Computed values

## V3Ru2 in P4/mmm
DFT-PBEsol results
E_f: -0.26 eV/atom

## LuSc2InN in P4/mmm, no. 123
DFT-PBEsol results
remark: without LO-TO splitting
highest phonon wavenumber at q = 0 (without LO–TO splitting): 481 cm^-1

## Ag2ZnSiTe4 in I-42m, no. 121
HSE06 + spin-orbit coupling results
σa/τ (undoped, 600 K): 0.0016 ×10¹⁸ per Ω m s
σa/τ (undoped, 900 K): 0.040 ×10¹⁸ per Ω m s
c-axis electrical conductivity per relaxation time σ/τ of the undoped material at 600 K: 0.0012 ×10¹⁸ per Ω m s
c-axis electrical conductivity per relaxation time σ/τ of the undoped material at 900 K: 0.030 ×10¹⁸ per Ω m s

## HfPtSi in Pnma
DFT-PBEsol results
theoretical density: 14.09 g/cm3
E_hull (compound itself excluded from the hull): -99 meV/atom
DOS at EF: 0.09 per eV per atom

## Y2RuSnSi in C2/m, no. 12
DFT-r2SCAN results
V/N: 21.9 A^3/atom

## RbHgFe2Br8 in P-1, no. 2
r2SCAN+U+rVV10 results
conduction-band density-of-states effective mass: 12 m_0
CB effective density of states at 300 K: 1e+21 per cm³
energy offset of the next same-spin conduction band: 0.01 eV
mh*: 33 m_0
effective hole mass for density of states calculations: 12 m_0
effective density of states in the valence band at 300 K: 1.1e+21 per cm³

## AlMoO(PO4)2 in P4/ncc, no. 130
r2SCAN+U results
mean net atomic charge of Al from Bader analysis: 2.61 e
mean net atomic charge of Mo from Bader analysis: 2.68 e
mean net atomic charge of P from Bader analysis: 3.93 e
mean net atomic charge of O from Bader analysis: -1.46 e

## Au4AlSn5 in C2/m
DFT-r2SCAN results
5p orbital population per Sn atom (occupied states): 2.4
EF-referenced center of mass of the occupied Sn 5p partial DOS: -3.17 eV

## Mn3(AsO4)2 in P21/c, no. 14
r2SCAN+U results
O a-axis RMS displacement at 298 K: 0.106 Å
root mean square displacement (RMSD) of O along the crystallographic b axis at 298 K: 0.106 Å
u_rms of O along c at 298 K: 0.105 Å

## Bi2TiO5 in Cmc21
DFT-PBEsol results
E_f: -1.97 eV/atom

## MoNi14Ga in P4/mmm
r2SCAN + spin-orbit coupling results
spin magnetization μ₀M: 0.42 T

## LaAs2P3 in P21/m, no. 11
r2SCAN + spin-orbit coupling results
remark: The undoped crystal's own electrons and holes change the coefficient by 10 μV/K or more up to 10²⁰ per cm³ at 300 K, up to 10²⁰ at 600 K and up to 10²⁰ at 900 K, and the second set's often at heavier doping and lower temperature too. Those values, of which some even have their sign reversed, hang on the overlap, and on giving electrons and holes the same relaxation time. r2SCAN can close a real gap. HSE06 gives these bands a gap of 0.09 eV
intrinsic S(300 K) along the σ_max axis: 95 μV/K
intrinsic S(600 K) along the σ_max axis: 97 μV/K
intrinsic S(900 K) along the σ_max axis: 88 μV/K
thermopower S at 300 K (undoped, direction of second-highest electrical conductivity): -72 μV/K
thermopower S at 600 K (undoped, direction of second-highest electrical conductivity): -81 μV/K
thermopower S at 900 K (undoped, direction of second-highest electrical conductivity): -83 μV/K